{"formula": "orthorhombic In7Pb5", "sg": "Pmm2, no. 25", "case": "+2.25% biaxial strain parallel to (001), zero out-of-plane strain", "xc": "DFT-r2SCAN", "mean NN distance [Å]": 3.398, "minimum first-shell distance around In [Å]": 3.368, "maximum distance from In to its first-shell neighbors [Å]": 3.792}
{"formula": "rhombohedral antimony trisulfate (Sb2(SO4)3)", "sg": "R-3, no. 148", "xc": "DFT-HSE06", "calculated E_gap [eV]": 5.8}
{"formula": "rhombohedral NiV3Zr2", "sg": "R-3m, no. 166", "xc": "DFT-r2SCAN", "Zr-4d N(EF) per eV per Zr atom": 0.66, "V-3d N(EF) per eV per V atom": 1.13, "Ni-3d N(EF) per eV per Ni atom": 0.58}
{"formula": "orthorhombic AuHgRbS2", "sg": "Cmme, no. 67", "xc": "MVS", "remark": "doubtful", "hole conductivity effective mass (directional harmonic mean) [m0]": 0.875}
{"formula": "orthorhombic AlRh6Ti5", "sg": "Immm, no. 71", "xc": "DFT-r2SCAN", "formation enthalpy [eV atom⁻¹]": -0.9}
{"formula": "orthorhombic CN4Si2", "sg": "Aea2, no. 41", "case": "Zr_{C}", "xc": "r2SCAN with HSE06 band edges", "remark": "further charges may be stable", "zero-phonon line for electron capture in charge state +1 [eV]": 3.88, "Franck–Condon shift for electron capture at charge +1 [eV]": 1.07, "free-to-bound emission peak (radiative electron capture, initial q = +1) [eV]": 2.81, "PL band width W(300 K) for electron capture by the +1 state [eV]": 0.69}
{"formula": "cubic TaN(100) grown on tetragonal SnF4(001)", "xc": "r2SCAN+rVV10", "remark": "this method failed a lab check: work of separation", "work of interfacial separation [J m-2]": 2.12}
{"formula": "LaScAu", "sg": "P4/nmm", "xc": "DFT-r2SCAN", "real part ε1 of the complex permittivity for 633 nm light": -0.62, "imaginary relative permittivity (2nk) at 633 nm": 23}
{"formula": "orthorhombic AsSY", "sg": "Pnma, no. 62", "xc": "DFT-r2SCAN", "ρ_calc [g/cm3]": 5.21, "energy above the lowest-energy combination of other phases [meV per atom]": -57, "E_coh [eV atom⁻¹]": 5.11, "Fermi-level density of states [per eV per atom]": 0.01}
{"formula": "InAlP (36.9% In)", "sg": "F-43m, no. 216", "case": "random-alloy phase", "xc": "r2SCAN+rVV10", "alloy formation energy relative to the end members [meV per atom]": 9.8, "regular solution parameter Ω [eV per shared site]": 0.084, "ρ_calc [g/cm3]": 3.39, "volume in excess of the Vegard's law prediction [%]": -0.4}
{"formula": "monoclinic Bi3MnS6", "sg": "P2_1/m, no. 11", "xc": "r2SCAN+SOC", "magnetic anisotropy energy density [MJ/m³]": 0.091, "anisotropy energy E_ani [meV per magnetic atom]": 0.14}
{"formula": "tetragonal RhW", "sg": "P4/mmm, no. 123", "xc": "DFT-PBEsol", "Debye temperature (elastic) [K]": 439.0}
{"formula": "tetragonal MgMn6O12Si", "sg": "I4_1/acd, no. 142", "xc": "r2SCAN+U", "electric field gradient (EFG) Vzz at magnesium nuclei [×10²¹ V/m²]": 2.41, "EFG asymmetry parameter η at the Mg site": 0.56, "magnitude of e²qQ/h at the Mg site [MHz]": 11.6, "Mg NQR frequency ν_NQR (highest line) [MHz]": 3.30, "electric field gradient (EFG) Vzz at silicon nuclei [×10²¹ V/m²]": -0.166, "EFG asymmetry parameter η at the Si site": 0.00}
{"formula": "tetragonal ordered Zr0.5Ti0.5Au2", "sg": "P4/mmm, no. 123", "xc": "DFT-r2SCAN", "mean interband ε″ (800–2500 nm)": 27}
{"formula": "BaAl4O7", "sg": "C2/c", "case": "+3.6% uniaxial strain along [001]", "xc": "DFT-PBEsol", "strain-induced change in total energy [meV per atom]": 8.443, "σ (uniaxial, tension positive) [GPa]": 5.617}
{"formula": "InGeO3", "sg": "C2/c", "xc": "DFT-r2SCAN", "m* of holes at 5° from the normal to (100) [m0]": 2.0, "hole band mass in a direction inclined at 5° to [001] [m0]": 3.4, "mh* (∥ b) [m0]": 4.2}
{"formula": "monoclinic Ca3HfN6Zr2", "sg": "C2/m, no. 12", "xc": "r2SCAN+SOC", "remark": "The undoped crystal's own electrons and holes change the coefficient by 10 μV/K or more up to 10¹⁸ per cm³ at 900 K, and the second set's often at heavier doping and lower temperature too. Those values hang on the gap, and on giving electrons and holes the same relaxation time. r2SCAN usually makes a gap too narrow. HSE06 gives these bands a gap of 1.38 eV", "intrinsic carrier density at 600 K [per cm³]": 2e+16, "intrinsic carrier density at 900 K [per cm³]": 5.6e+17}
{"formula": "Cu2CdHfSe4", "sg": "I-42m", "case": "-1% uniaxial strain along [001]", "xc": "DD-RSH-CAM", "calculated E_gap [eV]": 2.3}
{"formula": "Sr3GeO5", "sg": "I4cm", "case": "(100) surface", "xc": "DFT-r2SCAN", "surface ionisation energy [eV]": 2.3}
{"formula": "zircon (ZrSiO4)", "case": "Vac_{O}-Vac_{O} complex", "xc": "PBE0", "binding energy of the complex (Vac_{O}^{2+} + Vac_{O}^{2+} -> (Vac_{O}-Vac_{O})^{4+}, positive means attraction) [eV]": 0.99, "binding energy of the complex (Vac_{O}^{0} + Vac_{O}^{1+} -> (Vac_{O}-Vac_{O})^{1+}, positive means attraction) [eV]": 1.26, "binding energy of the complex (Vac_{O}^{0} + Vac_{O}^{0} -> (Vac_{O}-Vac_{O})^{0}, positive means attraction) [eV]": 0.34, "binding energy of the complex (Vac_{O}^{1-} + Vac_{O}^{1-} -> (Vac_{O}-Vac_{O})^{2-}, positive means attraction) [eV]": 0.40, "binding energy of the complex (Vac_{O}^{2-} + Vac_{O}^{1-} -> (Vac_{O}-Vac_{O})^{3-}, positive means attraction) [eV]": 0.18}
{"formula": "RbAuI2Br2", "sg": "P21/c", "xc": "DFT-HSE06", "calculated E_gap [eV]": 1.6}
{"formula": "triclinic AlBa2S4(001) surface", "sg": "P-1, no. 2", "case": "outermost layer Ba, subsurface S", "xc": "r2SCAN+rVV10", "out-of-plane displacement of outer barium atoms (positive away from the slab centre) [Å]": -0.26}
{"formula": "trigonal Al3Co5", "sg": "P3m1, no. 156", "case": "in the Cu5Al3 lattice", "xc": "DFT-PBEsol", "magnetization M [Bohr magnetons per atom]": 0.8}
{"formula": "PbCdSnS3", "sg": "P3m1", "case": "+1.5% biaxial strain in the (0001) plane", "xc": "MS2", "strain-induced change in total energy [meV per atom]": 2.977, "direction-averaged in-plane stress σip (positive for tension) [GPa]": 1.296}
{"formula": "triclinic O12Ti3Y4", "sg": "P-1, no. 2", "case": "CB electrons", "xc": "r2SCAN+SOC", "remark": "The electrons are so heavy that they may hop rather than move in bands, which the calculation assumes", "maximum power factor per unit relaxation time (PF/τ) at 300 K [×10¹⁰ W/(m K² s)]": 3.6, "maximum power factor per unit relaxation time (PF/τ) at 600 K [×10¹⁰ W/(m K² s)]": 3.4, "maximum power factor per unit relaxation time (PF/τ) at 900 K [×10¹⁰ W/(m K² s)]": 3.2}
{"formula": "monoclinic β-molybdic oxide", "xc": "DFT-r2SCAN", "E above hull [meV per atom]": 0.0, "E_coh [eV atom⁻¹]": 5.61, "ρ_calc [g/cm3]": 4.39, "expt.": "MoO3 (Pnma): density 4.696 g/cm³ (299 K); MoO3 (rhombic, Pnma): cohesive energy 5.5367 eV per atom (0 K)"}
{"formula": "tetragonal CoFe5Ni4", "sg": "P4/mmm, no. 123", "xc": "DFT-r2SCAN", "atomic volume [Å3/atom]": 11}
{"formula": "rhombohedral sodium niobium oxide (NaNbO3)", "sg": "R3c, no. 161", "xc": "DFT-PBEsol", "lowest eigenvalue of the piezoelectric strain tensor d_3jk (field along polar axis 3) [pC/N]": -0.8, "maximum thickness-shear electromechanical coupling coefficient k² [%]": 60.4, "max. clamped-film piezoelectric constant e31,f [C/m²]": 7.72, "maximum piezoelectric energy-harvesting FOM (e31,f)²/(ε_0ε_r) [GPa]": 56.6}
{"formula": "trigonal As4Au2Ba3Zn2", "sg": "P-3m1, no. 164", "case": "+1.5% uniaxial strain parallel to [1-100]", "xc": "BEEF-vdW", "remark": "without LO-TO splitting", "top zone-centre optical mode [1/cm]": 190}
{"formula": "tetragonal Ag4Se4Ti", "sg": "I-42m, no. 121", "xc": "r2SCAN+SOC", "remark": "The undoped crystal's own electrons and holes change the coefficient by 10 μV/K or more up to 10¹⁸ per cm³ at 900 K, and the second set's often at heavier doping and lower temperature too. Those values hang on the gap, and on giving electrons and holes the same relaxation time. r2SCAN usually makes a gap too narrow", "Seebeck coefficient at zero doping and 900 K with 1/τ(E) ∝ DOS(E) [μV/K]": 280}
{"formula": "orthorhombic BaCu2Te2", "sg": "Pnma, no. 62", "xc": "DFT-r2SCAN", "dimensionless Fröhlich hole–LO-phonon coupling strength": 0.70, "electron polaron coupling constant α": 0.83}
{"formula": "hexagonal Hf4InMgN2", "sg": "P-6m2, no. 187", "xc": "DFT-r2SCAN", "minimum hafnium–nitrogen bond distance d_min [Å]": 2.24, "minimum hafnium–indium bond distance d_min [Å]": 3.08, "minimum magnesium–hafnium bond distance d_min [Å]": 3.18}